LaSc(PO4)2 (P-3m1), (01-12) surface, ending in 2 O over O, from the bulk band edges; r2SCAN meta-GGA; surface ionisation energy: 7.99 eV
La₁₁Y₅O₂₄ (1 1 0) (C2), outermost layer La₃O₄, subsurface LaO₂, from the bulk band edges; HSE06 hybrid DFT; surface ionisation energy: 4.67 eV
2H-VSe₂ (0001); r²SCAN+rVV10; surface ionisation energy: 5.86 eV
SrZnAsF (1 0 1) (P4/nmm), outermost layer As, subsurface ZnF, from the bulk band edges; HSE06 hybrid DFT; surface ionisation energy: 4.69 eV
Na₂Li₃Fe₅O₁₀ (1 0 0) (P2₁/m); r²SCAN+U+rVV10; surface ionisation energy: 4.20 eV
Mg3BiSb (P3m1), (01-11) surface, ending in Sb over Mg, from the bulk band edges; HSE06 hybrid DFT; surface ionisation energy: 5.07 eV
CaMn(PO₄)₂ (1 1 2̄) (C2/m); r²SCAN+U; surface ionisation energy: 7.61 eV
2H-CuScO₂ (213̄0), outermost layer CuO₂, subsurface 2 Sc, from the bulk band edges; HSE06 hybrid DFT; surface ionisation energy: 5.13 eV
Ga₆Te₅Se (Cm), nanosheet, N = 2 layers; HSEsol (remark: doubtful); surface ionisation energy: 5.36 eV
antifluorite Rb₂O (1 1 0) (Fm3̄m), outermost layer half a layer of Rb₂O, subsurface Rb₂O, from the bulk band edges; r²SCAN+rVV10; surface ionisation energy: 2.19 eV
Ga₇Te₁₀ (011̄2) (R32), outermost layer 2 Te, subsurface 2 Ga, from the bulk band edges; HSE06 hybrid DFT; surface ionisation energy: 5.55 eV
BeZnS2, (010) film, about 12 Å thick ({10-10} on the underlying hexagonal axes), with Se for the outermost S; HSE06 hybrid DFT; ionisation energy: 6.21 eV